Calculated properties

- V6FeSn [Pm-3]: r2SCAN with spin–orbit coupling anisotropy constant K 0.26 MJ/m³, MAE 0.060 meV per magnetic atom
- Ta3C2 [P-3m1]: r²SCAN density 14.70 g/cm^3, cohesion energy 8.43 eV per atom, N(EF) 0.473 per eV per atom
- PoSe2 [P-3m1], temperature: 300, bands: hse06, carriers: electrons, doping: 19: AMSET without the carriers' screening of phonons (r2SCAN's bands fitted to HSE06's, with spin-orbit coupling) electron mobility at 300 K (AMSET) 194 cm2/V·s, electron mobility μe at 300 K along the second-highest-mobility axis (AMSET) 248 cm2/V·s, relative contribution of polar optical phonons to electron scattering in the pure crystal at 300 K 95 %, polar optical phonon scattering rate of electrons in the pure crystal at 300 K 41.1 per ps, electron mobility at n = 10¹⁹ cm⁻³ and 300 K (AMSET) 163 cm2/V·s, electrical conductivity σ calculated with AMSET for 10¹⁹ cm⁻³ electron doping at 300 K 261 S/cm
- NiSnSbO6 [C2/c]: r2SCAN+U mean force-constant self-term for Ni 148 N/m, mean force-constant self-term for Sn 392 N/m, mean force-constant self-term for Sb 517 N/m, mean force-constant self-term for O 215 N/m
- Tl2HgSiF6 [C2/m]: r2SCAN shifted to the HSE06 gap direct-transition absorption onset at α = 1 × 10⁴ cm⁻¹ 4.30 eV, calculated absorption threshold measured from the band-gap energy 0.97 eV, direct-transition absorption onset at α = 10 × 10⁴ cm⁻¹ 4.34 eV, α at 589 nm (direct transitions only) 0.00 per μm, theoretical maximum power conversion efficiency of a 0.5 μm thick solar cell from direct absorption 0.0 %
- Fe2IrPt [I4/mmm]: r2SCAN with spin–orbit coupling anisotropy constant K -13.5 MJ/m³, MAE -2.3 meV per magnetic atom
- chalcopyrite CdSnAs2, (100) in-plane biaxial strain of -1.5%: SG4 lowest ω_opt(Γ) (< 0 if imaginary) 31.70 cm⁻¹
- La2SnO5 [Pnma]: r²SCAN single-crystal elastic constant C44 77.3 GPa, single-crystal elastic constant C55 55.4 GPa, single-crystal elastic constant C66 54.6 GPa
- Tl3BiNp2S6 [C2/m]: r2SCAN+rVV10 shifted to the HSE06 gap long-wavelength index of refraction 2.84, electronic dielectric constant 8.07, index of refraction at 589 nm 3.23, zero-frequency electronic birefringence Δn(0) 0.081, birefringence Δn at 589 nm 0.149, direct-transition absorption onset at α = 1 × 10⁴ cm⁻¹ 1.86 eV
- Rb3MgRh3Sn3O14 [P1]: r²SCAN shear modulus μ 29 GPa, elastic modulus (E) 75 GPa
- Pnma Co2Si(101)/P2_1/m ZrSe3(001) junction: r2SCAN+rVV10 shortest distance across the interface 2.16 Å, interface dipole Δ 0.21 eV
- SrIr2Sb2 [C2/m]: r²SCAN EFG Vzz (Sr) -6.58 ×10²¹ V/m², asymmetry parameter of the electric field gradient at Sr 0.38, Sr quadrupolar coupling constant CQ (absolute value) 48.6 MHz, highest ν_NQR(Sr) 8.00 MHz, EFG Vzz (Sb) 20.5 ×10²¹ V/m², asymmetry parameter of the electric field gradient at Sb 0.04
- CaAu3Al7 [R-3c]: r²SCAN E_f -0.50 eV per atom
- MgZnS2 [P-4m2], Zn on S's site: r2SCAN with HSE06 band edges (remark: further charges may be stable) number of unpaired electrons in the +4 charge state 0.00, number of unpaired electrons in the +2 charge state 0.00, number of unpaired electrons in the +1 charge state 1, number of unpaired electrons in the 0 charge state 0.00, number of unpaired electrons in the -1 charge state 1
- BaAl2Te4 [P4/nbm], electrons: HSE06 with spin–orbit coupling S at carrier concentration 1e+18 cm⁻³ and T = 600 K -440 μV/K, S at carrier concentration 1e+19 cm⁻³ and T = 600 K -250 μV/K, S at carrier concentration 1e+20 cm⁻³ and T = 600 K -109 μV/K
- Ni2ZrAl [Fm-3m]: G0W0 from r2SCAN G0W0 electron lifetime at 2 eV 7.4 fs, G0W0 electron inelastic scattering length at 2 eV 3.09 nm, G0W0 electron inelastic scattering length at 5 eV 1.3 nm, quasihole lifetime at 2 eV from one-shot GW 3.4 fs, hole IMFP at 2 eV (G0W0) 0.5 nm
- AuAs2 [Pnnm]: HSE bandgap calculated with spin–orbit coupling (SOC) 0.00 eV
- Co3InSn5 [P6/mmm]: r²SCAN reflectivity for light of wavelength 450 nm 61 %, reflectivity for light of wavelength 550 nm 66 %, reflectivity for light of wavelength 633 nm 67 %, reflectivity for light of wavelength 650 nm 67 %
- YScCS [R3m]: LDA+SOC calculated band gap 0.00 eV
- Ni2MnGeO6 [R3], at 300 K: r2SCAN+U ω at 50% κph accumulation 90 cm⁻¹, ω at 90% κph accumulation 216 cm⁻¹
- Cu(111) on top of CaF2(110): r2SCAN+rVV10 interfacial separation 2.52 Å
- ZrGeTeSe3 [Cmc2_1]: r2SCAN+rVV10 cell volume per atom 25.8 Å³ per atom
- Cu2CdGeSe2S2 [Fmm2], 1/1 SL: r²SCAN calculated band gap 0.48 eV
- YCo6Sn6 [Immm], 119Sn Mössbauer spectrum: r²SCAN average isomer shift relative to CaSnO3 or SnO2 1.70 mm/s